Computed values

Task: estimate the GGA-PBEsol result for Heusler ZrPd<sub>2</sub>In.
Answer: lowest optical phonon at the zone centre (negative if imaginary) 83.79 cm⁻¹, mean linear thermal expansion coefficient at 300 K 12.41 10⁻⁶/K, mean Grüneisen parameter at 300 K 2.498, heat capacity at constant pressure at 300 K 101.32 J/(mol K) and entropy at 298.15 K 171.84 J/(mol K)

Q: What does GGA-PBEsol give for SiGe (P-3m1)?
A: The lowest optical phonon at the zone centre (negative if imaginary) is 73.47 cm⁻¹, the mean linear thermal expansion coefficient at 300 K is 3.738 10⁻⁶/K, the thermal expansion coefficient across the c axis at 300 K is 3.481 10⁻⁶/K, the thermal expansion coefficient along the c axis at 300 K is 4.253 10⁻⁶/K, the mean Grüneisen parameter at 300 K is 0.540 and the heat capacity at constant pressure at 300 K is 43.30 J/(mol K).

Q: What does GGA-PBEsol give for In4P2AsSb (P-42m)?
A: The lowest optical phonon at the zone centre (negative if imaginary) is 45.20 cm⁻¹, the mean linear thermal expansion coefficient at 300 K is 4.371 10⁻⁶/K, the mean Grüneisen parameter at 300 K is 0.535, the heat capacity at constant pressure at 300 K is 187.60 J/(mol K) and the entropy at 298.15 K is 300.72 J/(mol K).

Q: What does GGA-PBEsol give for ZrIrSi (Pnma)?
A: The lowest optical phonon at the zone centre (negative if imaginary) is 100.6 cm⁻¹, the mean linear thermal expansion coefficient at 300 K is 6.850 10⁻⁶/K, the mean Grüneisen parameter at 300 K is 1.873, the heat capacity at constant pressure at 300 K is 69.24 J/(mol K) and the entropy at 298.15 K is 87.03 J/(mol K).

Q: What does r²SCAN give for Sc<sub>2</sub>YN<sub>3</sub> (Pmmn)?
A: The lowest optical phonon at the zone centre (negative if imaginary) is 126.0 cm⁻¹, the mean linear thermal expansion coefficient at 300 K is 8.340 10⁻⁶/K, the mean Grüneisen parameter at 300 K is 1.871, the heat capacity at constant pressure at 300 K is 119.46 J/(mol K) and the entropy at 298.15 K is 106.98 J/(mol K).

Q: What does PET-OMAD-S (machine-learned potential) give for MgLaCuP2 (P3m1)?
A: The lowest optical phonon at the zone centre (negative if imaginary) is 96.88 cm⁻¹, the mean linear thermal expansion coefficient at 300 K is 16.93 10⁻⁶/K, the thermal expansion coefficient across the c axis at 300 K is 11.16 10⁻⁶/K, the thermal expansion coefficient along the c axis at 300 K is 28.46 10⁻⁶/K, the mean Grüneisen parameter at 300 K is 2.067 and the heat capacity at constant pressure at 300 K is 118.40 J/(mol K).

Experiment gives CaSnO3 (Pnma) a standard entropy of 83.7 J/(mol K) (298 K).
Q: What does PET-OMAD-S (machine-learned potential) give for post-perovskite calcium metastannate (CaSnO3)?
A: The lowest optical phonon at the zone centre (negative if imaginary) is 87.36 cm⁻¹, the mean linear thermal expansion coefficient at 300 K is 9.434 10⁻⁶/K, the mean Grüneisen parameter at 300 K is 1.434, the heat capacity at constant pressure at 300 K is 100.70 J/(mol K) and the entropy at 298.15 K is 97.75 J/(mol K).

Q: What does GGA-PBEsol give for Ge3Sn (R3m)?
A: The lowest optical phonon at the zone centre (negative if imaginary) is 48.42 cm⁻¹, the mean linear thermal expansion coefficient at 300 K is 6.944 10⁻⁶/K, the thermal expansion coefficient across the c axis at 300 K is 6.931 10⁻⁶/K, the thermal expansion coefficient along the c axis at 300 K is 6.971 10⁻⁶/K, the mean Grüneisen parameter at 300 K is 0.798 and the heat capacity at constant pressure at 300 K is 94.68 J/(mol K).

Experiment gives BaSi2 (Pnma) at ambient pressure a linear thermal expansion coefficient of 8.4 10⁻⁶/K (300 to 1373 K).
Task: estimate the GGA-PBEsol result for trigonal barium silicide (BaSi2) (P-3m1) (at 2 GPa).
Answer: lowest optical phonon at the zone centre (negative if imaginary) 153.0 cm⁻¹, mean linear thermal expansion coefficient at 300 K 8.871 10⁻⁶/K, mean Grüneisen parameter at 300 K 1.088, heat capacity at constant pressure at 300 K 69.06 J/(mol K) and entropy at 298.15 K 93.45 J/(mol K)

Q: What does PET-OMAD-S (machine-learned potential) give for ScAlN<sub>2</sub> (R3m)?
A: The lowest optical phonon at the zone centre (negative if imaginary) is 83.80 cm⁻¹, the mean linear thermal expansion coefficient at 300 K is 3.744 10⁻⁶/K, the thermal expansion coefficient across the c axis at 300 K is 4.405 10⁻⁶/K, the thermal expansion coefficient along the c axis at 300 K is 2.423 10⁻⁶/K, the mean Grüneisen parameter at 300 K is 0.786 and the heat capacity at constant pressure at 300 K is 69.16 J/(mol K).

Task: estimate the PET-OMAD-S (machine-learned potential) result for GaAlP<sub>2</sub> (Pmm2).
Answer: lowest optical phonon at the zone centre (negative if imaginary) 73.90 cm⁻¹, mean linear thermal expansion coefficient at 300 K 3.465 10⁻⁶/K, mean Grüneisen parameter at 300 K 0.480, heat capacity at constant pressure at 300 K 85.48 J/(mol K) and entropy at 298.15 K 98.80 J/(mol K)

Task: estimate the r²SCAN result for CuCNTe (R3m).
Answer: lowest optical phonon at the zone centre (negative if imaginary) 117.2 cm⁻¹, thermal expansion coefficient across the c axis at 300 K 20.83 10⁻⁶/K, mean Grüneisen parameter at 300 K 0.786, heat capacity at constant pressure at 300 K 83.48 J/(mol K) and entropy at 298.15 K 125.64 J/(mol K)

Q: What does GGA-PBEsol give for Y2O2Te (I4/mmm)?
A: The lowest optical phonon at the zone centre (negative if imaginary) is 72.35 cm⁻¹, the mean linear thermal expansion coefficient at 300 K is 12.24 10⁻⁶/K, the thermal expansion coefficient across the c axis at 300 K is 11.46 10⁻⁶/K, the thermal expansion coefficient along the c axis at 300 K is 13.78 10⁻⁶/K, the mean Grüneisen parameter at 300 K is 1.641 and the heat capacity at constant pressure at 300 K is 108.35 J/(mol K).

Q: What does r²SCAN give for InGaPAs (P222<sub>1</sub>)?
A: The lowest optical phonon at the zone centre (negative if imaginary) is 63.29 cm⁻¹, the mean linear thermal expansion coefficient at 300 K is 5.225 10⁻⁶/K, the mean Grüneisen parameter at 300 K is 0.701, the heat capacity at constant pressure at 300 K is 91.84 J/(mol K) and the entropy at 298.15 K is 128.64 J/(mol K).

Q: What does GGA-PBEsol give for NiNbAl2 (P4/mmm)?
A: The lowest optical phonon at the zone centre (negative if imaginary) is 133.8 cm⁻¹, the mean linear thermal expansion coefficient at 300 K is 10.36 10⁻⁶/K, the mean Grüneisen parameter at 300 K is 1.864, the heat capacity at constant pressure at 300 K is 92.48 J/(mol K) and the entropy at 298.15 K is 108.08 J/(mol K).

When CsBr (Pm-3m) is measured, the linear thermal expansion coefficient is 47 10⁻⁶/K (300 K), the linear thermal expansion coefficient is 47.9 10⁻⁶/K (293 to 323 K), the Grüneisen parameter is 1.93 (expansion) and the heat capacity is 52.18 J/(mol K) (298.15 K). When CsBr (cubic, Pm-3m) is measured, the linear thermal expansion coefficient is 48 10⁻⁶/K (single crystal).
Task: estimate the r²SCAN result for caesium bromide (CsBr) (P6<sub>3</sub>/mmc) (started as P63/mmc).
Answer: lowest optical phonon at the zone centre (negative if imaginary) 47.30 cm⁻¹, mean linear thermal expansion coefficient at 300 K 34.84 10⁻⁶/K, thermal expansion coefficient across the c axis at 300 K 33.60 10⁻⁶/K, thermal expansion coefficient along the c axis at 300 K 37.31 10⁻⁶/K, mean Grüneisen parameter at 300 K 1.449 and heat capacity at constant pressure at 300 K 51.76 J/(mol K)